Computed values

C$_{28}$H$_{40}$B$_2$N$_8$Ni in P$\bar{1}$; r²SCAN+rVV10; field gradient Vzz (Ni): -18.7 ×10²¹ V/m²; field gradient's asymmetry (Ni): 0.10; quadrupole coupling size (Ni): 73.1 MHz; highest NQR line (Ni): 36.6 MHz; field gradient Vzz (B): -2.00 ×10²¹ V/m²; field gradient's asymmetry (B): 0.83
ZrNb$_5$Ru$_6$ in P2/m; DFT-r2SCAN; mean Bader charge (Zr): 1.57 e; mean Bader charge (Nb): 1.10 e; mean Bader charge (Ru): -1.18 e